First-principles data

We ran r²SCAN on Zr2AgGa3 (Cm) and found that its elastic constant C46 is 0.2 GPa.

When Lu2S3 (R-3c) is calculated with r²SCAN, the elastic constant C11 is 126 GPa, the elastic constant C12 is 65.7 GPa, the elastic constant C13 is 58.6 GPa, the elastic constant C33 is 120 GPa, the elastic constant C44 is 41.4 GPa and the elastic constant C14 is -3.5 GPa.